First-principles data

[DFT-r2SCAN] Mo9Se11 (space group P63/m): elastic constant (C11) = 41.5 GPa, elastic constant (C12) = 23.1 GPa, elastic constant (C13) = 30.2 GPa, elastic constant (C33) = 118 GPa, elastic constant (C44) = 21.9 GPa
[DFT-PBEsol] Hf-Nb-In compound Hf5NbIn2 (space group I4/mmm): energy of formation = -0.08 eV/atom
[DFT-PBEsol] HgZnCdSe3 (space group Cc) (remark: without LO-TO splitting): top optical phonon = 211 cm-1
[r²SCAN+rVV10] C9H8ClCoN3O3 (space group Cc): field gradient Vzz (Co) = -12.5 ×10²¹ V/m², field gradient's asymmetry (Co) = 0.89, quadrupole coupling size (Co) = 127 MHz, highest NQR line (Co) = 24.9 MHz, field gradient Vzz (Cl) = -4.78 ×10²¹ V/m², field gradient's asymmetry (Cl) = 0.98
[DFT-HSE06] Mg2GeO4 (space group P-3m1): calculated band gap = 5.43 eV; vs expt.: Mg2GeO4 (spinel, Fd-3m): optical gap = 5.1 eV (film, spectroscopic ellipsometry)
[DFT-r2SCAN] sodium lithium copper fluoride (NaLiCu2F8) (space group I422): field gradient Vzz (Na) = 0.48 ×10²¹ V/m², field gradient's asymmetry (Na) = 0.00, quadrupole coupling size (Na) = 1.21 MHz, highest NQR line (Na) = 0.605 MHz, field gradient Vzz (Li) = 0.021 ×10²¹ V/m², field gradient's asymmetry (Li) = 0.00
[r²SCAN shifted to the HSE06 gap] Gd2Si4CN6 (space group P21/c): onset of direct absorption at 1 per μm = 4.41 eV, calculated onset above band gap = 0.17 eV, onset of direct absorption at 10 per μm = 4.77 eV, direct absorption at 589 nm = 0.00 per μm, efficiency of an ideal solar cell 0.5 μm thick by direct absorption = 0.0 %
[r²SCAN+rVV10 with HSE06 band edges] C2/m Nb2Se(001) on Pca21 HfO2(110) (remark: this method failed a lab check: a barrier's change between two metals on one substrate): electron barrier = 2.11 eV, hole barrier = 3.93 eV